First-principles data

B3AsSb2 [I-4m2, No. 119]
functional: AM05
unit cell volume (12 atoms): 199.9 Å³

Au3Al3SeS5 [Cm, No. 8]
functional: HSE06
unit cell volume (Z = 2): 480.3 Å³
volume per atom: 20.01 Å³

ZrHf3C4 [Pmmm, No. 47]
functional: r²SCAN
unit cell volume: 100.8 Å³
number of formula units Z: 1

KTlSe3 [Cmc21]
functional: GGA-PBEsol
unit cell volume: 562.9 Å³
number of formula units Z: 4

MgCuAs [P4/nmm]
functional: MACE-MPA-0 (machine-learned potential)
unit cell volume (Z = 2): 100.3 Å³

InAl3SbAs3 [P3m1]
functional: AM05
unit cell volume: 208.1 Å³
number of atoms in the cell: 8

Al3Rh3Ni2PdZn3 [Imm2]
functional: HSE06
unit cell volume: 310.3 Å³
number of atoms in the cell: 24

FeB2 [P63/mmc, No. 194]
functional: GGA-PBEsol
unit cell volume (6 atoms): 44.67 Å³